Computed values

We ran r2SCAN meta-GGA on monoclinic LaZnIn2 (C2/m, #12) and found that its volume of the conventional unit cell is 202.2 Å³ and its number of formula units Z is 2.

When Mo4Ru5Al (P4/mmm) is calculated with r2SCAN meta-GGA, the cell volume is 143.7 Å³ and the number of atoms in the cell is 10.

We ran GGA-PBEsol on orthorhombic Ga3AsP2 (Cmc21, #36) and found that its unit cell volume (24 atoms) is 501.6 Å³ and its volume per atom is 20.90 Å³.

When tetragonal Pb2Sn2STe3 (P4mm, #99) is calculated with LAK, the unit cell volume (8 atoms) is 285.3 Å³ and the volume per atom is 35.66 Å³.

When Au (I4/mmm) is calculated with GGA-PBEsol, the unit-cell volume (2 atoms) is 34.73 Å³.

We ran GGA-PBEsol on trigonal Mn5Hg3S8 (P3m1, #156) (remark: not the ground state) and found that its cell volume is 363.2 Å³ and its number of formula units Z is 1.

When cubic Zr6CdAg (Pm-3, #200) is calculated with MS1, the unit cell volume is 172.8 Å³ and the number of atoms in the cell is 8.

When hexagonal Ba2Al2GeSi (P-6m2, #187) is calculated with r2SCAN meta-GGA, the conventional cell volume is 169.1 Å³ and the number of formula units Z is 1.

We ran GGA-PBEsol on Cd2Hg3Se2Te3 (Imm2) and found that its volume of the conventional unit cell is 641.4 Å³ and its number of formula units Z is 2.

When tetragonal Hg5Cd5Te2S8 (I-4, #82) is calculated with r2SCAN+rVV10, the cell volume V is 2146 Å³ and the number of formula units Z is 4.

When HfS3 (P21/m) is calculated with HSE06+D3, the unit-cell volume is 156.4 Å³ and the number of formula units Z is 2.

We ran MACE-MPA-0 (machine-learned potential) on rhombohedral InAlO3 (R3c, #161) and found that its volume of the unit cell (hexagonal axes, 30 atoms) is 316.6 Å³.

We ran GGA-PBEsol on Ti2TaVN2 (P4mm) and found that its conventional cell volume is 70.05 Å³, its number of atoms in the cell is 6 and its volume per atom is 11.68 Å³.

When WTaSeTe3 (P3m1) is calculated with rev-vdW-DF2, the cell volume is 149.5 Å³, the number of formula units Z is 1 and the volume per atom is 24.91 Å³.

We ran r2SCAN+rVV10 on orpiment (arsenic trisulfide) (P21/c, #14) and found that its unit cell volume is 472.4 Å³ and its number of atoms in the cell is 20.

We ran rev-vdW-DF2 on rhombohedral GaBAsBi (R3m, #160) and found that its unit cell volume (hexagonal axes) is 254.9 Å³ and its number of atoms in the cell is 12.

When CaNi6Cu6 (Immm) is calculated with r2SCAN meta-GGA, the unit cell volume (Z = 2) is 318.8 Å³ and the volume per atom is 12.26 Å³.

We ran r2SCAN+rVV10 on orthorhombic Cs2Au2VTe4 (C222, #21) and found that its cell volume V is 612.2 Å³ and its number of atoms in the cell is 18.

When tetragonal Cs2MoF4 (P4/mmm, #123) is calculated with r2SCAN+U, the unit cell volume (Z = 1) is 179.4 Å³.

We ran r2SCAN meta-GGA on orthorhombic Ga10Si2O19 (Cmc21, #36) and found that its volume of the conventional unit cell is 1463 Å³ and its number of formula units Z is 4.

We ran LAK on tetragonal Sc2InAl2N5 (I4mm, #107) and found that its unit-cell volume is 216.4 Å³ and its number of formula units Z is 2.

When tetragonal Pu3Ru2Hg (P4/mmm, #123) is calculated with GGA-PBE, the unit cell volume (12 atoms) is 258.6 Å³.

We ran r2SCAN+rVV10 on YMoN3 (C2/c) and found that its unit cell volume (Z = 8) is 574.8 Å³.

When TlBO2 (P41) is calculated with r2SCAN meta-GGA, the volume of the conventional unit cell (Z = 8) is 516.8 Å³.

When orthorhombic Sc5Ga3 (Cmmm, #65) is calculated with r2SCAN meta-GGA, the unit cell volume is 326.1 Å³ and the number of formula units Z is 2.

We ran PBE+D3 on orthorhombic magnesium selenide (MgSe) (Cmc21, #36) and found that its volume of the conventional unit cell (8 atoms) is 211.8 Å³ and its volume per atom is 26.47 Å³.

We ran r2SCAN meta-GGA on SrWON2 (P21/c) and found that its unit cell volume (Z = 8) is 516.4 Å³ and its volume per atom is 12.91 Å³.

We ran PET-OMat-S (machine-learned potential) on monoclinic AgCoPdSn (Pm, #6) and found that its conventional cell volume is 131.0 Å³ and its number of formula units Z is 2.

When tetragonal erbium orthovanadate (ErVO4) (I41/amd, #141) is calculated with r2SCAN meta-GGA, the cell volume is 310.6 Å³ and the number of formula units Z is 4.

We ran r2SCAN meta-GGA on monoclinic CaPb2PuO6 (P21/c, #14) and found that its unit cell volume is 315.4 Å³ and its number of formula units Z is 2.

We ran HSE06 hybrid DFT on triclinic WNbZrSnS8 (P-1, #2) and found that its volume of the unit cell (Z = 1) is 268.5 Å³.

We ran MS-PBEl on CsCl-type scandium antimonide and found that its cell volume (2 atoms) is 47.53 Å³ and its volume per atom is 23.77 Å³.